{"compound": "YWN3", "space_group": "P21/m, #11", "method": "r2SCAN", "remark": "without LO-TO splitting", "highest zone-center phonon [cm-1]": 962}